Calculated properties

Calculations on Pd₃IrSr₂Ge₄ (P-4m2) with r2SCAN yield a ħω_p of 4.59 eV, a square root of the mean-square Fermi velocity of 5.89 ×10⁵ m/s, a figure of merit ρ0λ of 14.3 ×10⁻¹⁶ Ω m², a minimum unscreened plasma frequency of 2.31 eV, an ωp,max of 5.38 eV and a ρ0λ along the best axis of 10.3 ×10⁻¹⁶ Ω m².

With r²SCAN+rVV10, we obtain for InSnSb (Cm) a ħω_p of 6.33 eV, a square root of the mean-square Fermi velocity of 10.7 ×10⁵ m/s, a figure of merit ρ0λ of 13.7 ×10⁻¹⁶ Ω m², a minimum unscreened plasma frequency of 4.51 eV, an ωp,max of 7.70 eV and a ρ0λ along the best axis of 9.64 ×10⁻¹⁶ Ω m².

Calculations on La5Ru2Ag2 (Cmce) with r2SCAN yield a ħω_p of 2.33 eV, a square root of the mean-square Fermi velocity of 3.18 ×10⁵ m/s, a figure of merit ρ0λ of 31.5 ×10⁻¹⁶ Ω m², a minimum unscreened plasma frequency of 1.68 eV, an ωp,max of 2.94 eV and a ρ0λ along the best axis of 21.9 ×10⁻¹⁶ Ω m².

With r2SCAN, we obtain for Ir₆NbZr (P4/mmm) a ħω_p of 5.25 eV, a square root of the mean-square Fermi velocity of 5.91 ×10⁵ m/s, a figure of merit ρ0λ of 11.4 ×10⁻¹⁶ Ω m², a minimum unscreened plasma frequency of 5.08 eV, an ωp,max of 5.33 eV and a ρ0λ along the best axis of 11.3 ×10⁻¹⁶ Ω m².

With r²SCAN+rVV10, we obtain for Mg4In3Bi2 (P-1) a ħω_p of 5.40 eV, a square root of the mean-square Fermi velocity of 8.49 ×10⁵ m/s, a figure of merit ρ0λ of 15.4 ×10⁻¹⁶ Ω m², a minimum unscreened plasma frequency of 4.73 eV, an ωp,max of 5.81 eV and a ρ0λ along the best axis of 13.9 ×10⁻¹⁶ Ω m².

Calculations on ZrAgAu (Imm2) with r2SCAN yield a ħω_p of 4.14 eV, a square root of the mean-square Fermi velocity of 4.96 ×10⁵ m/s, a figure of merit ρ0λ of 14.8 ×10⁻¹⁶ Ω m², a minimum unscreened plasma frequency of 3.15 eV, an ωp,max of 5.24 eV and a ρ0λ along the best axis of 9.60 ×10⁻¹⁶ Ω m².

With r2SCAN, we obtain for Sn₃Pd₄ScCa₂ (P-4m2) a ħω_p of 3.62 eV, a square root of the mean-square Fermi velocity of 5.00 ×10⁵ m/s, a figure of merit ρ0λ of 19.6 ×10⁻¹⁶ Ω m², a minimum unscreened plasma frequency of 2.33 eV, an ωp,max of 4.11 eV and a ρ0λ along the best axis of 15.3 ×10⁻¹⁶ Ω m².

Calculations on Bi₂Sr₆NSe (P2₁/c) with r²SCAN+rVV10 yield a ħω_p of 1.94 eV, a square root of the mean-square Fermi velocity of 3.16 ×10⁵ m/s, a figure of merit ρ0λ of 43.9 ×10⁻¹⁶ Ω m², a minimum unscreened plasma frequency of 1.53 eV, an ωp,max of 2.32 eV and a ρ0λ along the best axis of 33.3 ×10⁻¹⁶ Ω m².

With r2SCAN, we obtain for TaNb2W (F-43m) a ħω_p of 8.44 eV, a square root of the mean-square Fermi velocity of 6.81 ×10⁵ m/s and a figure of merit ρ0λ of 4.98 ×10⁻¹⁶ Ω m².

Calculations on GaNi₃Y₂ (P6₃/mmc) with r2SCAN yield a ħω_p of 3.25 eV, a square root of the mean-square Fermi velocity of 3.05 ×10⁵ m/s, a figure of merit ρ0λ of 15.3 ×10⁻¹⁶ Ω m², a minimum unscreened plasma frequency of 2.62 eV, an ωp,max of 4.24 eV and a ρ0λ along the best axis of 9.34 ×10⁻¹⁶ Ω m².

With r²SCAN+rVV10, we obtain for Sr₄SbAsN (Cmcm) a ħω_p of 2.17 eV, a square root of the mean-square Fermi velocity of 3.40 ×10⁵ m/s, a figure of merit ρ0λ of 37.4 ×10⁻¹⁶ Ω m², a minimum unscreened plasma frequency of 1.44 eV, an ωp,max of 2.47 eV and a ρ0λ along the best axis of 29.5 ×10⁻¹⁶ Ω m².

With r2SCAN, we obtain for V₅As₄ (I4/m) a ħω_p of 1.89 eV, a square root of the mean-square Fermi velocity of 2.08 ×10⁵ m/s, a figure of merit ρ0λ of 31.5 ×10⁻¹⁶ Ω m², a minimum unscreened plasma frequency of 1.45 eV, an ωp,max of 2.55 eV and a ρ0λ along the best axis of 19.1 ×10⁻¹⁶ Ω m².

Calculations on FeZr₂P₂ (C2/m) with r2SCAN yield a ħω_p of 1.41 eV, a square root of the mean-square Fermi velocity of 2.52 ×10⁵ m/s, a figure of merit ρ0λ of 66.1 ×10⁻¹⁶ Ω m², a minimum unscreened plasma frequency of 1.26 eV, an ωp,max of 1.58 eV and a ρ0λ along the best axis of 53.3 ×10⁻¹⁶ Ω m².

With r2SCAN, we obtain for ZnPdLa₄ (F-43m) a ħω_p of 1.29 eV, a square root of the mean-square Fermi velocity of 1.47 ×10⁵ m/s and a figure of merit ρ0λ of 47.6 ×10⁻¹⁶ Ω m².

With r2SCAN, we obtain for AlAuPd₄ (Cmmm) a ħω_p of 5.17 eV, a square root of the mean-square Fermi velocity of 6.88 ×10⁵ m/s, a figure of merit ρ0λ of 13.5 ×10⁻¹⁶ Ω m², a minimum unscreened plasma frequency of 4.40 eV, an ωp,max of 5.63 eV and a ρ0λ along the best axis of 11.1 ×10⁻¹⁶ Ω m².

Calculations on InY₂N (R-3m) with r2SCAN yield a ħω_p of 4.14 eV, a square root of the mean-square Fermi velocity of 5.18 ×10⁵ m/s, a figure of merit ρ0λ of 15.5 ×10⁻¹⁶ Ω m², a minimum unscreened plasma frequency of 2.88 eV, an ωp,max of 4.64 eV and a ρ0λ along the best axis of 12.7 ×10⁻¹⁶ Ω m².

With r2SCAN, we obtain for InAgPt₂ (Cmmm) a ħω_p of 6.20 eV, a square root of the mean-square Fermi velocity of 9.17 ×10⁵ m/s, a figure of merit ρ0λ of 12.5 ×10⁻¹⁶ Ω m², a minimum unscreened plasma frequency of 4.80 eV, an ωp,max of 7.59 eV and a ρ0λ along the best axis of 8.75 ×10⁻¹⁶ Ω m².

Calculations on CuRh₂La₂ (Immm) with r2SCAN yield a ħω_p of 3.89 eV, a square root of the mean-square Fermi velocity of 4.58 ×10⁵ m/s, a figure of merit ρ0λ of 15.8 ×10⁻¹⁶ Ω m², a minimum unscreened plasma frequency of 3.21 eV, an ωp,max of 4.46 eV and a ρ0λ along the best axis of 12.2 ×10⁻¹⁶ Ω m².

With r2SCAN, we obtain for FePt3Al (C2/c) a ħω_p of 4.79 eV, a square root of the mean-square Fermi velocity of 5.46 ×10⁵ m/s, a figure of merit ρ0λ of 14.0 ×10⁻¹⁶ Ω m², a minimum unscreened plasma frequency of 4.20 eV, an ωp,max of 5.42 eV and a ρ0λ along the best axis of 10.9 ×10⁻¹⁶ Ω m².

With r2SCAN, we obtain for Ce2Pt2In (P4/mbm) a ħω_p of 2.22 eV, a square root of the mean-square Fermi velocity of 1.89 ×10⁵ m/s, a figure of merit ρ0λ of 22.9 ×10⁻¹⁶ Ω m², a minimum unscreened plasma frequency of 2.04 eV, an ωp,max of 2.53 eV and a ρ0λ along the best axis of 19.4 ×10⁻¹⁶ Ω m².

With r2SCAN, we obtain for Cd₃Tb (P6₃/mmc) a ħω_p of 4.30 eV, a square root of the mean-square Fermi velocity of 5.88 ×10⁵ m/s, a figure of merit ρ0λ of 16.7 ×10⁻¹⁶ Ω m², a minimum unscreened plasma frequency of 4.19 eV, an ωp,max of 4.52 eV and a ρ0λ along the best axis of 14.8 ×10⁻¹⁶ Ω m².

Calculations on MnCeH₅ (Cmcm) with r2SCAN yield a ħω_p of 0.63 eV, a square root of the mean-square Fermi velocity of 1.04 ×10⁵ m/s, a figure of merit ρ0λ of 138 ×10⁻¹⁶ Ω m², a minimum unscreened plasma frequency of 0.37 eV, an ωp,max of 0.82 eV and a ρ0λ along the best axis of 80.9 ×10⁻¹⁶ Ω m².

With r2SCAN, we obtain for SnMnRu₂ (Fm-3m) a ħω_p of 3.66 eV, a square root of the mean-square Fermi velocity of 3.50 ×10⁵ m/s and a figure of merit ρ0λ of 13.9 ×10⁻¹⁶ Ω m².

With r2SCAN, we obtain for La2Pd6Sb3 (P-62m) a ħω_p of 2.46 eV, a square root of the mean-square Fermi velocity of 3.76 ×10⁵ m/s, a figure of merit ρ0λ of 32.6 ×10⁻¹⁶ Ω m², a minimum unscreened plasma frequency of 2.43 eV, an ωp,max of 2.53 eV and a ρ0λ along the best axis of 27.3 ×10⁻¹⁶ Ω m².

With r2SCAN, we obtain for FeNiAl2 (P4/mmm) a ħω_p of 3.53 eV, a square root of the mean-square Fermi velocity of 3.26 ×10⁵ m/s, a figure of merit ρ0λ of 14.4 ×10⁻¹⁶ Ω m², a minimum unscreened plasma frequency of 2.58 eV, an ωp,max of 3.92 eV and a ρ0λ along the best axis of 11.5 ×10⁻¹⁶ Ω m².

Calculations on Ag₂Ca₃Ge₄ (C2/m) with r2SCAN yield a ħω_p of 3.25 eV, a square root of the mean-square Fermi velocity of 4.89 ×10⁵ m/s, a figure of merit ρ0λ of 24.1 ×10⁻¹⁶ Ω m², a minimum unscreened plasma frequency of 2.04 eV, an ωp,max of 4.03 eV and a ρ0λ along the best axis of 16.6 ×10⁻¹⁶ Ω m².

Calculations on RuHfCa₂O₆ (P2₁/c) with r2SCAN yield a ħω_p of 0.42 eV, a square root of the mean-square Fermi velocity of 1.10 ×10⁵ m/s, a figure of merit ρ0λ of 352 ×10⁻¹⁶ Ω m², a minimum unscreened plasma frequency of 0.39 eV, an ωp,max of 0.46 eV and a ρ0λ along the best axis of 290 ×10⁻¹⁶ Ω m².

Calculations on MgYSb (I4/mmm) with r²SCAN+rVV10 yield a ħω_p of 3.73 eV, a square root of the mean-square Fermi velocity of 6.15 ×10⁵ m/s, a figure of merit ρ0λ of 23.3 ×10⁻¹⁶ Ω m², a minimum unscreened plasma frequency of 1.78 eV, an ωp,max of 4.39 eV and a ρ0λ along the best axis of 16.9 ×10⁻¹⁶ Ω m².

Calculations on IrLa₃ (Pnma) with r2SCAN yield a ħω_p of 2.01 eV, a square root of the mean-square Fermi velocity of 2.24 ×10⁵ m/s, a figure of merit ρ0λ of 29.6 ×10⁻¹⁶ Ω m², a minimum unscreened plasma frequency of 1.99 eV, an ωp,max of 2.04 eV and a ρ0λ along the best axis of 28.8 ×10⁻¹⁶ Ω m².

With r2SCAN, we obtain for Ru₂SrSi₂ (Fddd) a ħω_p of 1.77 eV, a square root of the mean-square Fermi velocity of 3.31 ×10⁵ m/s, a figure of merit ρ0λ of 55.7 ×10⁻¹⁶ Ω m², a minimum unscreened plasma frequency of 1.30 eV, an ωp,max of 2.35 eV and a ρ0λ along the best axis of 33.4 ×10⁻¹⁶ Ω m².

With r²SCAN+U, we obtain for AuNiAgO₄ (Imma) a ħω_p of 1.43 eV, a square root of the mean-square Fermi velocity of 1.63 ×10⁵ m/s, a figure of merit ρ0λ of 41.5 ×10⁻¹⁶ Ω m², a minimum unscreened plasma frequency of 0.67 eV, an ωp,max of 1.95 eV and a ρ0λ along the best axis of 22.9 ×10⁻¹⁶ Ω m².

Calculations on Re₂Eu₅O₁₂ (C2/m) with r2SCAN yield a ħω_p of 0.34 eV, a square root of the mean-square Fermi velocity of 0.27 ×10⁵ m/s, a figure of merit ρ0λ of 126 ×10⁻¹⁶ Ω m², a minimum unscreened plasma frequency of 0.22 eV, an ωp,max of 0.44 eV and a ρ0λ along the best axis of 82.6 ×10⁻¹⁶ Ω m².